## Al3NiTa2 in R-3m
r2SCAN results
frequency of the lowest Γ-point optical mode (negative values denote imaginary frequencies): 128.2 cm⁻¹

## CaNi2Cd in R-3m, on the lattice of BaNi2Cd
MACE-MPA-0 (machine-learned potential) results
frequency of the lowest Γ-point optical mode (negative values denote imaginary frequencies): 52.32 cm⁻¹